Calculated properties

Formula & Functional & Interface energy [J m-2] \\
\hline
ZrSi$_2$ on Ga$_2$AsP(110) & DFT-r2SCAN & 0.64 \\
V$_3$Pd on Si(110) & DFT-r2SCAN & -0.11 \\
HfSn on AlGaN$_2$(10$\bar{1}$0) & DFT-r2SCAN & 0.37 \\
ErAs on ZnS(001) & DFT-r2SCAN & -0.67 \\
Nb$_6$C$_5$ on BeTe(110) & DFT-r2SCAN & 1.47 \\
ScCo on β-Ga$_2$O$_3$($\bar{2}$01) & DFT-r2SCAN & -2.54 \\
Zr$_5$Si$_3$ on Si(111), with segregated Ba & DFT-r2SCAN & 0.90 \\
NiSb2 on Si(110) & DFT-r2SCAN & 0.45 \\
ErAs on 3C-SiC(001) & DFT-r2SCAN & 2.39 \\
Nb on ZnO(10$\bar{1}$0) & DFT-r2SCAN & -0.74 \\
TiSi on AlSb(001) & DFT-r2SCAN & 1.43 \\
CaSn3 on SiGe(110) & DFT-r2SCAN & 0.51 \\
MgLa on AlN(0001) & DFT-r2SCAN & 1.30 \\
Pt$_3$Sn on β-Ga$_2$O$_3$(100) & DFT-r2SCAN & 1.69 \\
Ru$_2$Si on GaN(0001) & DFT-r2SCAN & 1.89 \\
ScSi on N-terminated diamond(001) & DFT-r2SCAN & 0.88 \\